Y3RhAl3Sn2 (space group P-62m) by HSE06 -> density of states within about 0.2 eV of the Fermi level 0.215 states/eV per atom
Ru7Al3 (space group C2/m) by HSE12s -> density of states within about 0.2 eV of the Fermi level 0.374 states/eV per atom
HfVAu4 (space group P4/mmm) by r2SCAN -> density of states within about 0.2 eV of the Fermi level 0.466 states/eV per atom, spin polarisation near the Fermi level 34.75 %, largest spin moment on one atom 2.283 μB
CaAg4Sb2 (space group R-3m) by LDA+U+SOC -> density of states within about 0.2 eV of the Fermi level 0.176 states/eV per atom
Y2NiZnSi2 (space group Pmm2) by HSEsol -> density of states within about 0.2 eV of the Fermi level 0.407 states/eV per atom
ZrVSe3Te (space group P3m1) by mBEEF -> density of states within about 0.2 eV of the Fermi level 0.309 states/eV per atom, spin polarisation near the Fermi level 72.33 %, largest spin moment on one atom 1.716 μB
Sc2RuFe (space group P4/mmm) by PBEsol -> density of states within about 0.2 eV of the Fermi level 1.171 states/eV per atom, spin polarisation near the Fermi level -52.89 %, shear modulus (Hill average) 53.13 GPa, Young's modulus (Hill average) 136.5 GPa, elastic constant C11 175.3 GPa, elastic constant C12 63.62 GPa
InSbNAs (space group R3m) by TASK -> density of states within about 0.2 eV of the Fermi level 0.332 states/eV per atom
Sc6MnGa5 (space group Immm), (001) facet, 6.9 Å thick film by HISS -> density of states within about 0.2 eV of the Fermi level 0.401 states/eV per atom
Ru2BiO6 (space group P-31m), (0001) plane strained biaxially by +1% by OFR2 (remark: doubtful: the average over energy may be far from the value at the Fermi level itself, and can even change the other way) -> density of states within about 0.2 eV of the Fermi level 0.783 states/eV per atom
Co2NiGe2 (space group R3m), +0.8% [11-20] uniaxial strain by r2SCAN -> density of states within about 0.2 eV of the Fermi level 0.494 states/eV per atom, energy relative to the unstrained cell 0.391 meV/atom, uniaxial stress, positive in tension 1.266 GPa
Ca6Al2N (space group C2/m) by r2SCAN-L -> density of states within about 0.2 eV of the Fermi level 1.092 states/eV per atom
Ge3Sn (space group P3m1) by TM (remark: doubtful: the cell isn't fully relaxed) -> density of states within about 0.2 eV of the Fermi level 0.076 states/eV per atom
V6C3N (space group R3), cell parameters taken from Ta6C3N by r2SCAN -> density of states within about 0.2 eV of the Fermi level 0.834 states/eV per atom
GeSc2Te4 (space group R3m) by r2SCAN+rVV10 -> density of states within about 0.2 eV of the Fermi level 0.191 states/eV per atom
Fe6Ga2N (space group P4/mmm) by LDA -> density of states within about 0.2 eV of the Fermi level 0.816 states/eV per atom, spin polarisation near the Fermi level -38.14 %, largest spin moment on one atom 2.010 μB